Compound & Space group & Theory & Result & observed \\
\hline
MgIr2Sn2 & Pmmn & r²SCAN & crystallographic density Dx 11.43 g cm⁻³; E_compound − E_competing phases 2 meV per atom; atomization energy per atom 4.84 eV atom⁻¹; Fermi-level density of states 0.407 per eV per atom & - \\
Sc5Nb3Fe6Be9Al & R3m & r²SCAN & crystallographic density Dx 4.92 g cm⁻³; E_compound − E_competing phases 136 meV per atom; atomization energy per atom 4.49 eV atom⁻¹; Fermi-level density of states 0.54 per eV per atom & - \\
dititanium nitride & Fd-3m, No. 227 & r²SCAN & crystallographic density Dx 4.92 g cm⁻³; E_compound − E_competing phases 90 meV per atom; atomization energy per atom 6.08 eV atom⁻¹; Fermi-level density of states 0.76 per eV per atom & Ti2N (P42/mnm): density 4.913 g/cm³ (X-ray density) \\
Pr7Co6Al7 & P4/mbm & r²SCAN & crystallographic density Dx 6.20 g cm⁻³ & - \\